Simulation summary

V$_2$CoNiSi$_2$ (vanadium cobalt nickel silicide) (#115), (001) biaxial strain, ε = +1%; MACE-MPA-0 (machine-learned potential); strain energy E$_s$ 2.115 meV atom⁻¹; mean biaxial stress (tension positive) 2.484 GPa
monoclinic K$_3$YF$_6$; RPBE; calculated energy gap 6.4 eV
Mg$_2$Hf$_2$Pt$_3$ intermetallic (#166); r²SCAN; spectral width of the hyperbolic regime 0.00 eV; mean interband ε″ (800–2500 nm) 32
Ba$_3$InO (barium indium oxide) (#221), (100) face, outermost layer Ba$_2$O, subsurface BaIn; r2SCAN+rVV10; work function 2.5 eV
BaSr$_3$O$_4$ (barium strontium oxide) (#65); HSE; calculated smallest direct gap 4.16 eV; calculated band gap with SOC 4.11 eV
SrAl2Te4 (I422), at 300 K; r2SCAN+rVV10; third- to second-order force ratio F$_3$/F$_2$ in percent at classical thermal displacements 19; percent of heat-carrying phonon scattering due to four-phonon processes 13; coherences' conductivity κ$_C$ as a percentage of total lattice thermal conductivity 4
MgZn$_4$S$_5$ (magnesium zinc sulfide) (#156), neutral v$_{\mathrm{S}}$ defect, under sulfur-rich conditions; r²SCAN; defect formation enthalpy ΔH$_f$ 4.0 eV
RbAuSe (rubidium gold selenide) (#51); r2SCAN+rVV10; Au–Se nearest-neighbor distance 2.46 Å; Rb–Au nearest-neighbor distance 3.51 Å
double perovskite Sr$_2$YSbO$_6$, v$_{\mathrm{Y}}$ defect; r2SCAN with HSE06 band edges; zero-phonon transition energy for electron capture by the q = -2 defect 3.97 eV; E$_{rel}$ (e⁻ capture at q = -2) 1.35 eV; average phonon energy for electron capture in charge state -2 49 meV; lower limit of the Huang-Rhys parameter for electron capture at q = -2 27.4; classical electron capture barrier for charge state -2 1.27 eV; E$_{em}$ (radiative e⁻ capture, initial charge -2) 2.62 eV
Pd2PtSn2 (Cmc21); r²SCAN; ⟨V$_{Bader}$⟩(Pd) 17.5 Å^3; ⟨V$_{Bader}$⟩(Pt) 20.8 Å^3; ⟨V$_{Bader}$⟩(Sn) 17.0 Å^3
K2Ag2MgBr6 (C2/m); r2SCAN+rVV10; density-of-states mass of conduction electrons 0.37 m₀; 300 K effective density of conduction-band states N$_C$ 5.7e+18 per cm³; gap to the next-higher conduction band 1.55 eV; m$_h$* 1.5 m₀; DOS effective mass m*$_{DOS}$ (holes) 2.9 m₀; effective density of states for holes at T = 300 K 1.3e+20 per cm³
ScAlIn intermetallic (#216); WC; density of states N(E) averaged over approximately E$_F$ ± 0.2 eV 0.667 states/eV per atom; ⟨v$_F$⟩ 4.230 10⁵ m/s
Ti2Nb7O9 (P4/mmm); r2SCAN+U; formation energy per atom -2.4 eV/atom
CoPtCu$_3$Al$_3$ intermetallic (#99); GGA-PBEsol; density of states N(E) averaged over approximately E$_F$ ± 0.2 eV 0.335 states/eV per atom; electron spin polarization in an energy window around E$_F$ 7.83 %; polycrystalline shear modulus in the Voigt-Reuss-Hill approximation 51.71 GPa; Hill Young's modulus E$_H$ 140.6 GPa; second-order elastic constant C$_{11}$ 177.8 GPa; second-order elastic constant C$_{12}$ 160.5 GPa
SnVS$_4$ (tin vanadium sulfide) (#160); r2SCAN+D3(BJ); magnetization M 0.2 μB per atom
amorphous La59Al22Ti11Nb8 oxide; r2SCAN+rVV10 (remark: a learned potential made the glass); mass density 5.43 g/cm³
Hg$_2$BrF$_3$ (#12); r2SCAN+rVV10; V$_{zz}$(Br) 32.2 ×10²¹ V/m²; Br-site field-gradient asymmetry parameter 0.93; Br NQCC (absolute value) 240 MHz; highest Br NQR frequency 136 MHz
Ti4Mo3, (10-11) film, about 11 Å thick ({433} on the underlying cubic axes); r²SCAN; density of states N(E) averaged over approximately E$_F$ ± 0.2 eV 1.407 states/eV per atom
BaCdS$_2$ (barium cadmium sulfide) (#62); r2SCAN+rVV10; energy above the convex hull 12 meV atom⁻¹; cohesion energy 4.06 eV/atom; ρ 4.95 g/cm³
Cs$_2$Ac$_2$NpS$_6$ (cesium actinium neptunium sulfide) (#12); r2SCAN+rVV10 shifted to the HSE06 gap; refractive index along c* at a wavelength of 589 nm 2.01; n$_a$(589 nm) 2.14; refractive index at 589 nm for light polarized along b 2.15
chalcopyrite AgGaTe$_2$, Ga$_{\mathrm{Ag}}$ defect, Δμ at the growth limit of lowest defect ΔH$_f$; r2SCAN+rVV10 with HSE06 band edges (remark: further charges may be stable); defect formation energy at mid-gap 1.32 eV
Cu$_3$Si (copper silicide) (#44); r²SCAN; plasma frequency 7.3 eV; r.m.s. band velocity at the Fermi level 1.00 ×10⁶ m/s; sum of the spin-up and spin-down DOS at the Fermi energy 0.24 per eV per atom; λ 0.29; transport EPC parameter 0.31; phonon energy at which the cumulative transport electron-phonon coupling reaches half its total 19 meV
Ni$_2$Pd$_5$Au$_5$ intermetallic (#12); r²SCAN; formation energy per atom 0.0 eV/atom
Ti2NiIr9 (P4/mmm); r²SCAN; average Bader charge of Ti 1.64 e; average Bader charge of Ni 0.38 e; average Bader charge of Ir -0.41 e
Ba$_3$Al$_2$HfO$_8$ (barium aluminum hafnium oxide) (#164); r²SCAN; m* of holes parallel to the (001) plane 4.0 m₀; hole effective mass along [001] 4.5 m₀
In$_2$S$_3$ (indium sulfide) (#12); r2SCAN-L (remark: doubtful: it includes the strain energy of another functional's geometry); formation energy per atom -0.7 eV/atom; vs measured: In2S3 (I41/amd): formation enthalpy -355.8 kJ/mol (298 K)
BaTb$_2$S$_4$ (barium terbium sulfide) (#62), F$_{\mathrm{S}}$ defect, on the 4c site with fractional coordinates (0.48, 0.25, 0.28); r2SCAN+rVV10 with HSE06 band edges (remark: 4f levels left out); E(0/+1) - E$_{VBM}$ 2.55 eV; donor ionization energy (0/+1) 0.03 eV
CsK2I3 (P-3m1); HSE; volume 50 Å3/atom
LaAu$_4$As (lanthanum gold arsenide) (#216); r²SCAN; calculated band gap with SOC 0.00 eV
Ti$_3$Cu$_4$/SiGe(110) contact; r²SCAN; areal energy density of the interface -0.24 J/m^2
Y$_3$ScO$_6$ (yttrium scandium oxide) (#206), v$_{\mathrm{Sc}}$ defect; r2SCAN with HSE06 band edges; emission FWHM at 300 K for electron capture in charge state -2 0.67 eV
ZrTe2 (R-3m), +1% biaxial strain in the (0001) plane, other dimensions held; HSE06+D3(BJ); lowest zone-centre optic mode frequency (negative when imaginary) 104.9 cm-1